Q: What does HSE06 give for orthorhombic AlAs2Ga2P [Imm2, No. 44]?
A: The volume of the unit cell (Z = 2) is 263.9 Å³ and the volume per atom is 22.00 Å³.

Q: What does HSE06+D3 give for TaOBr2 [C2/m]?
A: The volume of the unit cell (Z = 4) is 349.6 Å³.